1. AuPd3Sr6 (space group P21/m): DFT (r2SCAN) unit-cell volume (20 atoms) 681.0 Å³, volume per atom 34.05 Å³
2. Cu2Zn (space group Fd-3m): DFT (PBEsol) unit cell volume 304.7 Å³, number of atoms in the cell 24
3. Cs2MnF5 (space group Cmc21): r²SCAN+U+rVV10 unit cell volume (Z = 4) 671.4 Å³
4. CoPdSi2 (space group P21/m): PET-OMat-S (machine-learned potential) unit-cell volume (Z = 2) 107.3 Å³, volume per atom 13.41 Å³
5. KOs2S6 (space group Fd-3m): DFT (PBEsol) unit cell volume 1667 Å³, number of atoms in the cell 72
6. CoMnPt2 (space group P3m1): DFT (PBEsol) (remark: not the ground state) volume of the conventional unit cell 54.41 Å³, number of atoms in the cell 4
7. Cl3CsMg (space group R-3m): DFT (PBEsol) unit cell volume (hexagonal axes, Z = 9) 1206 Å³
8. CdFeMo2O8 (space group I-4): r²SCAN+U conventional cell volume 282.5 Å³, number of formula units Z 2
9. InRu2Ta (space group Fm-3m): DFT (r2SCAN) conventional cell volume (Z = 4) 253.6 Å³
10. BeHg2Te4Zn (space group P-4m2): r²SCAN+rVV10+SOC unit cell volume 236.0 Å³, number of atoms in the cell 8
11. Mg3InN3 (space group P2/m): DFT (r2SCAN) unit cell volume 187.9 Å³, number of formula units Z 2
12. C2InKO6 (space group C2/c): hybrid DFT (HSE06) unit cell volume (40 atoms) 678.4 Å³
13. Na2O2 (space group P-62m): r²SCAN+rVV10 unit-cell volume (Z = 3) 143.5 Å³
14. BiGeS4Sb (space group R3m): DFT-LDA volume of the unit cell (hexagonal axes) 466.2 Å³, number of atoms in the cell 21
15. TaRuBi (space group F-43m): r²SCAN+rVV10 unit cell volume (Z = 4) 244.1 Å³
16. HgO4W (space group P2/c): DFT (r2SCAN) unit cell volume 157.3 Å³, number of atoms in the cell 12
17. SiSn (space group Imm2): DFT (r2SCAN) volume of the unit cell 326.1 Å³, number of formula units Z 6
18. O3ScSr (space group Pm-3m): DFT (PBEsol) unit cell volume (Z = 1) 68.11 Å³
19. Be4SSe3 (space group Amm2): TM conventional cell volume 270.8 Å³, number of atoms in the cell 16
20. AsCdLi (space group P63mc): DFT (PBEsol) unit cell volume 120.3 Å³, number of formula units Z 2
21. PSbSc2 (space group P63/mmc): r²SCAN+rVV10 unit cell volume (8 atoms) 174.4 Å³
22. Ba2GeO6Ti (space group P4/mmm): DFT (r2SCAN) volume of the unit cell 123.8 Å³, number of formula units Z 1, volume per atom 12.38 Å³
23. Sr2NF (space group R-3m): SevenNet-0 (machine-learned potential) unit cell volume (hexagonal axes) 232.4 Å³, number of formula units Z 3, volume per atom 19.37 Å³
24. HfTa2NbN4 (space group P3m1): PET-OMat-S (machine-learned potential) volume of the unit cell 87.93 Å³, number of atoms in the cell 8, volume per atom 10.99 Å³
25. CuF6Hf (space group R-3): DFT (r2SCAN) cell volume V (hexagonal axes) 330.9 Å³, number of formula units Z 3, volume per atom 13.79 Å³
26. BaNb5O8 (space group P4/m): DFT (r2SCAN) cell volume (14 atoms) 180.6 Å³, volume per atom 12.90 Å³
27. PbSb2O6-type MnO6Sb2: DFT (r2SCAN) unit cell volume (9 atoms) 109.4 Å³
28. Cd2HgZn3Se6 (space group P3m1): vdW-DF-C09 volume of the conventional unit cell 303.0 Å³, number of atoms in the cell 12
29. Sr2Pd4Ge3Bi (space group P-4m2): DFT (r2SCAN) unit-cell volume (Z = 1) 211.8 Å³, volume per atom 21.18 Å³
30. KLiI2 (space group I-42d): r²SCAN+rVV10 volume of the conventional unit cell 587.2 Å³, number of formula units Z 4
31. Ca8GeHf3O16 (space group P21/m): HSEsol volume of the conventional unit cell 714.0 Å³, number of atoms in the cell 56
32. InSbSn (space group R3m): r²SCAN+SOC unit cell volume (hexagonal axes) 536.4 Å³, number of atoms in the cell 18, volume per atom 29.80 Å³